[r2SCAN+U shifted to the HSE06 gap] K2LiVCl6 (Fm-3m, cubic): photon energy at which the direct absorption coefficient reaches 10 μm⁻¹ = 4.07 eV, α_direct at λ = 589 nm = 0.00 per μm, theoretical maximum power conversion efficiency of a 0.5 μm thick solar cell from direct absorption = 1.8 %
[r2SCAN shifted to the HSE06 gap] Ra2EuSbO6 (Fm-3m, cubic): photon energy at which the direct absorption coefficient reaches 10 μm⁻¹ = 3.74 eV, α_direct at λ = 589 nm = 0.00 per μm, theoretical maximum power conversion efficiency of a 0.5 μm thick solar cell from direct absorption = 1.3 %
[r2SCAN+rVV10 shifted to the HSE06 gap] ordered In2.5Ga0.5Cl4 (F-43m, cubic): photon energy at which the direct absorption coefficient reaches 10 μm⁻¹ = 3.83 eV, α_direct at λ = 589 nm = 0.00 per μm, theoretical maximum power conversion efficiency of a 0.5 μm thick solar cell from direct absorption = 0.4 %
[r2SCAN+rVV10 shifted to the HSE06 gap] RbAg2ThCl8 (P-1, triclinic): photon energy at which the direct absorption coefficient reaches 10 μm⁻¹ = 0.45 eV, theoretical maximum power conversion efficiency of a 0.5 μm thick solar cell from direct absorption = 11.2 %
[r2SCAN shifted to the HSE06 gap] cubic pyrochlore Y2Ge2O7: photon energy at which the direct absorption coefficient reaches 10 μm⁻¹ = 6.30 eV, α_direct at λ = 589 nm = 0.00 per μm, theoretical maximum power conversion efficiency of a 0.5 μm thick solar cell from direct absorption = 0.0 %
[r2SCAN shifted to the HSE06 gap] Rb2CrF8 (C2/m, monoclinic): photon energy at which the direct absorption coefficient reaches 10 μm⁻¹ = 4.44 eV, α_direct at λ = 589 nm = 0.00 per μm
[r2SCAN shifted to the HSE06 gap] MgSnF6 (Fm-3m, cubic): photon energy at which the direct absorption coefficient reaches 10 μm⁻¹ = 8.51 eV, α_direct at λ = 589 nm = 0.00 per μm, theoretical maximum power conversion efficiency of a 0.5 μm thick solar cell from direct absorption = 0.0 %
[r2SCAN+U shifted to the HSE06 gap] Co3Cr3Te2O16 (Cm, monoclinic): photon energy at which the direct absorption coefficient reaches 10 μm⁻¹ = 1.68 eV, α_direct at λ = 589 nm = 6.9 per μm
[r2SCAN shifted to the HSE06 gap] NaLi8NSe3 (Pm-3m, cubic): photon energy at which the direct absorption coefficient reaches 10 μm⁻¹ = 4.43 eV, α_direct at λ = 589 nm = 0.00 per μm, theoretical maximum power conversion efficiency of a 0.5 μm thick solar cell from direct absorption = 1.1 %
[r2SCAN shifted to the HSE06 gap] Bi3In5O12 (Ia-3d, cubic): photon energy at which the direct absorption coefficient reaches 10 μm⁻¹ = 3.87 eV, α_direct at λ = 589 nm = 0.00 per μm, theoretical maximum power conversion efficiency of a 0.5 μm thick solar cell from direct absorption = 0.4 %
[r2SCAN shifted to the HSE06 gap] Mg31ZnO32 (Pm-3m, cubic): photon energy at which the direct absorption coefficient reaches 10 μm⁻¹ = 6.90 eV, α_direct at λ = 589 nm = 0.00 per μm, theoretical maximum power conversion efficiency of a 0.5 μm thick solar cell from direct absorption = 0.0 %
[r2SCAN+U shifted to the HSE06 gap] CrP4O12 (P-1, triclinic): photon energy at which the direct absorption coefficient reaches 10 μm⁻¹ = 1.92 eV, theoretical maximum power conversion efficiency of a 0.5 μm thick solar cell from direct absorption = 23.4 %